First-principles data

| formula | symmetry | functional | result |
|---|---|---|---|
| InAlPBi | #156 | PBEsol+D3 | conventional cell volume (4 atoms) 113.4 Å³ |
| TiS₂I₂ | #2 | r²SCAN+D3(BJ) | conventional cell volume 284.1 Å³; number of formula units Z 2 |
| Ti₃CoNi₂GeSi₂ | #6 | PBEsol | conventional cell volume 116.3 Å³; number of formula units Z 1 |
| tetragonal scheelite BiVO₄ | #88 | PET-MAD-S 1.6+D3(BJ) (machine-learned potential) | conventional cell volume (24 atoms) 301.2 Å³ |